DFT results

r²SCAN predicts that Ca3YCo8P8 (P4/mmm) has a magnetic moment of 5.90 μB/formula unit.